First-principles data

Task: estimate the DFT (r2SCAN) result for AuPbAs (P3m1).
Answer: cell volume (Z = 1) 73.40 Å³

Q: What does r2SCAN+rVV10 give for Ga2AlN3 (Imm2)?
A: The volume of the conventional unit cell (12 atoms) is 132.2 Å³.

Q: What does MACE-MPA-0 (machine-learned potential) give for In4GaP3As2 (R3m)?
A: The unit cell volume (hexagonal axes) is 802.3 Å³, the number of formula units Z is 3 and the volume per atom is 26.74 Å³.

Q: What does HISS give for Sc2CuO4 (P4/ncc) (remark: not the ground state)?
A: The unit-cell volume (Z = 4) is 311.4 Å³ and the volume per atom is 11.12 Å³.